* CaAlF5 (Immm): DFT-r2SCAN absolute value of eQV_zz/h at the aluminum nucleus 7.04 MHz, highest pure quadrupole resonance frequency of aluminum 1.95 MHz
* C14H12ClNO2 (P-1): r2SCAN+rVV10 absolute value of eQV_zz/h at the chlorine nucleus 68.1 MHz, highest pure quadrupole resonance frequency of chlorine 34.1 MHz